We ran r²SCAN on C2GeV4 (No. 63) and found that its N_3d(EF) of V in states/(eV·V atom) is 0.95, its N_4s(EF) of Ge in states/(eV·Ge atom) is 0.009, its N_4p(EF) of Ge in states/(eV·Ge atom) is 0.089 and its N_2p(EF) of C in states/(eV·C atom) is 0.057. We ran r²SCAN on Co2Mg5Y4 (No. 10) and found that its N_4d(EF) of Y in states/(eV·Y atom) is 1.02 and its N_3d(EF) of Co in states/(eV·Co atom) is 0.34. When GeIr2Mg2 (No. 127) is calculated with r²SCAN, the N_5d(EF) of Ir in states/(eV·Ir atom) is 0.71, the N_4s(EF) of Ge in states/(eV·Ge atom) is 0.078 and the N_4p(EF) of Ge in states/(eV·Ge atom) is 0.43. We ran r²SCAN on PtTi6Zn (No. 200) and found that its N_3d(EF) of Ti in states/(eV·Ti atom) is 1.20, its N_5d(EF) of Pt in states/(eV·Pt atom) is 0.24 and its N_3d(EF) of Zn in states/(eV·Zn atom) is 0.036.